Calculated properties

Crystal; Method; K0 [GPa]; measured
Ca₃Al₂Si₃O₁₂ garnet; r2SCAN+rVV10; 175; bulk modulus 166.6 GPa (grossular garnet, 300 K, isothermal, from adiabatic modulus)